## BP in P42/mnm
HSE06 results
volume of the unit cell: 97.82 Å³
number of formula units Z: 4

## CsZnP in P63/mmc
PBEsol results
volume of the unit cell: 164.5 Å³
number of formula units Z: 2

## TaNb5C3 in R3
PBEsol results
volume of the unit cell (hexagonal axes): 372.1 Å³
number of atoms in the cell: 27

## Hf2WAu in P4/mmm
r2SCAN results
volume of the unit cell (4 atoms): 75.28 Å³

## ScGaAl2N4 in P3m1
r2SCAN+D3(BJ)-ATM results
volume of the unit cell: 92.32 Å³
number of atoms in the cell: 8
volume per atom: 11.54 Å³

## gamma-Si3N4 in Fd-3m
PBE0 results
volume of the unit cell: 458.4 Å³
number of atoms in the cell: 56

## Ge5Sn in Imm2
PET-OMat-S (machine-learned potential) results
volume of the unit cell (12 atoms): 311.0 Å³

## chalcopyrite CuGaS2
PBEsol results
volume of the unit cell (Z = 4): 292.5 Å³